Calculations on AgLaSnSr (F-43m) with r2SCAN meta-GGA yield a unit cell volume (16 atoms) of 485.4 Å³.

Calculations on CGe4Si3Sn2 (Cm) with DFT (PBEsol) yield a unit cell volume of 418.8 Å³ and a number of atoms in the cell of 20.

With DFT-LDA, we obtain for half-Heusler GaLiSi a unit cell volume of 192.2 Å³ and a number of atoms in the cell of 12.

Calculations on GeRh5Sc2Si2 (P4/mbm) with r2SCAN meta-GGA yield a unit cell volume (Z = 2) of 299.6 Å³ and a volume per atom of 14.98 Å³.

Calculations on Au3Li4NbO8 (C2/m) with SevenNet-l3i5 (machine-learned potential) yield a unit cell volume (32 atoms) of 391.0 Å³.

Calculations on Ga2GeN4Zn (I-42m) with HSE06 hybrid DFT yield a unit cell volume of 181.7 Å³ and a number of atoms in the cell of 16.

With r2SCAN meta-GGA, we obtain for VTiSi2 (Cmmm) a unit cell volume of 108.7 Å³, a number of atoms in the cell of 8 and a volume per atom of 13.59 Å³.

Calculations on Co3Si (Fm-3m) with LAK yield a unit cell volume (16 atoms) of 179.3 Å³.

With MACE-MPA-0 (machine-learned potential), we obtain for Bi3GeO7 (C2221) a unit cell volume of 628.3 Å³ and a number of atoms in the cell of 44.

With r2SCAN meta-GGA, we obtain for Y3Ni8Ge8 (I4/mmm) a unit cell volume (38 atoms) of 574.2 Å³.

With DFT (PBE), we obtain for CoSb3 (Im-3) a unit cell volume of 757.8 Å³ and a number of atoms in the cell of 32.

Calculations on InPSc2 (R-3m) with r2SCAN meta-GGA yield a unit cell volume (hexagonal axes, 12 atoms) of 263.9 Å³ and a volume per atom of 21.99 Å³.

With DFT (PBEsol), we obtain for ScAlCO (R-3m) a unit cell volume (hexagonal axes, Z = 6) of 275.8 Å³ and a volume per atom of 11.49 Å³.

With MACE-MPA-0 (machine-learned potential), we obtain for AlAuGa2Sb4 (C2/m) a unit cell volume (Z = 2) of 394.6 Å³.

Calculations on ordered MgZn0.25Cd0.75In (P-43m) with PET-OMat-S (machine-learned potential) yield a unit cell volume (12 atoms) of 300.1 Å³.

With r²SCAN+rVV10+SOC, we obtain for Cu3P2Y (P-3m1) a unit cell volume (6 atoms) of 88.33 Å³.

With DFT (PBEsol), we obtain for MoV9 (C2/m) a unit cell volume (Z = 2) of 262.8 Å³.

Calculations on Ga4N2PSb (R3m) with HSE06 hybrid DFT yield a unit cell volume (hexagonal axes, 24 atoms) of 414.8 Å³ and a volume per atom of 17.28 Å³.

With vdW-DF3-opt1, we obtain for Hf2S5TeW (P3m1) a unit cell volume (Z = 1) of 191.6 Å³.

With r2SCAN meta-GGA, we obtain for CaO6Sr2Te (I4/m) a unit cell volume of 278.2 Å³ and a number of atoms in the cell of 20.

Calculations on perovskite F3KMg (Pm-3m) with AFQMC yield a unit cell volume (5 atoms) of 63.30 Å³.

With r2SCAN meta-GGA, we obtain for Fe7Co8Sn (I4/mmm) a unit cell volume (32 atoms) of 381.1 Å³.

With r²SCAN+rVV10, we obtain for HgMo2Te4 (P-3m1) a unit cell volume of 365.3 Å³ and a number of formula units Z of 2.

Calculations on ordered ZnBr1.5I0.5 (P-6m2) with DFT-LDA yield a unit cell volume of 170.2 Å³ and a number of atoms in the cell of 6.

With r2SCAN meta-GGA, we obtain for IrPdRh4 (P4/mmm) a unit cell volume (Z = 1) of 83.94 Å³.

With r2SCAN meta-GGA, we obtain for KN2Nb (P41212) a unit cell volume (Z = 4) of 297.6 Å³.

Calculations on MoTa6W5 (Immm) with HSE06 hybrid DFT yield a unit cell volume of 400.6 Å³ and a number of formula units Z of 2.

With r2SCAN meta-GGA, we obtain for BIr3Ru (R3m) a unit cell volume (hexagonal axes, 15 atoms) of 189.0 Å³.

Calculations on CrCu3Se4 (P-43m) with MS-B86bl yield a unit cell volume (8 atoms) of 177.1 Å³.

Calculations on WMoN (R3m) with PET-MAD-S 1.6 (machine-learned potential) yield a unit cell volume (hexagonal axes, Z = 3) of 107.6 Å³.

Calculations on In2SnTe3 (Immm) with r²SCAN+rVV10 yield a unit cell volume (12 atoms) of 365.4 Å³.

With DFT (PBE), we obtain for IrNiSi2 (Pmn21) a unit cell volume of 108.3 Å³ and a number of atoms in the cell of 8.